- Ag2 Ca1 La1 O4 (P4/mmm, no. 123): GGA-PBEsol volume of the conventional unit cell (Z = 1) 112.7 Å³, volume per atom 14.09 Å³
- Mo4 Se8 Sn1 Tc2 (P1̄, no. 2): r2SCAN+rVV10 cell volume 309.1 Å³, number of formula units Z 1
- Sr2Cu2ZrSe5 (C2/m): HSE unit cell volume 473.6 Å³, number of atoms in the cell 20
- Pd2 Si1 (I4/mmm, no. 139): r²SCAN cell volume V (Z = 2) 92.15 Å³
- Mn1 O4 P1 (C2/c, no. 15): r2SCAN+rVV10 conventional cell volume (Z = 4) 258.5 Å³
- Al1 Ba1 Ga2 Si1 (I4mm, no. 107): TM volume of the conventional unit cell 214.3 Å³, number of atoms in the cell 10, volume per atom 21.43 Å³
- Sc6Bi2As (P-62m): r²SCAN unit cell volume 206.1 Å³, number of formula units Z 1
- Sr2RhZn (R3m): HSE volume of the unit cell (hexagonal axes) 396.2 Å³, number of formula units Z 3
- Ag2 Ba1 Ga1 Sn1 (Imm2, no. 44): r²SCAN volume of the unit cell (10 atoms) 251.5 Å³, volume per atom 25.15 Å³
- Pt2InSe3 (P-3m1): r²SCAN volume of the conventional unit cell (12 atoms) 260.3 Å³
- Ir1 Os1 V1 Zn1 (F4̄3m, no. 216): GGA-PBE volume of the unit cell (16 atoms) 220.6 Å³
- CsRbPtBi2 (Cmcm): PET-OMat-S (machine-learned potential) volume of the unit cell (Z = 4) 828.0 Å³
- Ba2 Ca2 S1 Sb2 (I4/mmm, no. 139): HSE unit-cell volume 494.9 Å³, number of atoms in the cell 14
- Na2SiO3 (Cmc21): PET-OMat (a learned potential that was trained on PBE), at its own relaxed structure and not DFT's unit cell volume 319.2 Å³, number of formula units Z 4
- Br2 Cl2 Cs2 Pt1 (Pmm2, no. 25): GGA-PBEsol cell volume (7 atoms) 266.4 Å³, volume per atom 38.06 Å³
- Cu2 Sc1 (I4/mmm, no. 139): optB86b-vdW volume of the unit cell (Z = 2) 89.22 Å³
- NaGaO2 (I-42d): DFT-LDA unit-cell volume 197.6 Å³, number of formula units Z 4, volume per atom 12.35 Å³
- S3 Sr1 (Pmmn, no. 59): r²SCAN unit cell volume (Z = 2) 204.5 Å³
- ErAlO3 (Pnma): HSE conventional cell volume (Z = 4) 199.4 Å³, volume per atom 9.970 Å³
- Ti3HfO8 (Pm): GGA-PBEsol unit cell volume 209.1 Å³, number of formula units Z 1, volume per atom 17.42 Å³
- defect chalcopyrite CdAl2S4 (I-4): r²SCAN volume of the unit cell 318.5 Å³, number of atoms in the cell 14
- tetragonal YPO₄: DFT-LDA volume of the conventional unit cell (24 atoms) 276.1 Å³
- Hf3 S2 Se8 Ti2 (C2/m, no. 12): rVV10 conventional cell volume 719.1 Å³, number of formula units Z 2
- cubic SnO₂ (Pa3̄, no. 205): r²SCAN unit cell volume (Z = 4) 132.7 Å³, volume per atom 11.06 Å³